1. Rh3PtSi2 (Pmc21): r²SCAN unit cell volume 162.0 Å³, number of atoms in the cell 12
2. Si4Ge3C (P-43m): GFN1-xTB (tight binding) unit cell volume (8 atoms) 155.9 Å³